compound	space group	method	result
magnesium ditelluride (100)/potassium bromide (100) interface	-	r2SCAN+rVV10	work of separation per unit area 0.186 J/m2; shortest film–substrate distance 3.61 angstrom; interface dipole Δ 0.545 eV
In3Sb2	P-3m1, no. 164	r2SCAN+rVV10	cell volume per atom 30 Å³/atom
AgGa3	Pmm2	DFT-r2SCAN	ΔHf 0.1 eV atom⁻¹
Ca2ZrWO6	P21/c	r2SCAN+U	Ca-site Vzz -2.23 ×10²¹ V/m²; EFG asymmetry (Ca) 0.31; magnitude of e²qQ/h at the Ca site 2.20 MHz; max. NQR freq. (Ca) 0.467 MHz; Zr-site Vzz -5.73 ×10²¹ V/m²; EFG asymmetry (Zr) 0.56
ZnBeSi2N4	I-4	DFT-r2SCAN	vertical energy gap from the conduction band edge to the next band up 0.84 eV; minimum splitting between the top two valence bands near the VBM 0.13 eV; hole effective mass in the lightest direction 1.54 mₑ; highest hole effective mass in any crystal direction 22.12 mₑ; magnitude of the exchange splitting of the valence band edge 0.00 eV; VB1–VB2 splitting at the VBM 0.20 eV
ScInSi2	P-3m1, no. 164	DFT-r2SCAN	cell volume per atom 20 Å³/atom
KBiSnS3	P21/m, no. 11	r2SCAN+rVV10	cell volume per atom 28 Å³/atom
Mo2(PO4)3	P-1, no. 2	DFT-HSE06	size of the largest magnetic moment inside any molybdenum atomic sphere 1.10 Bohr magnetons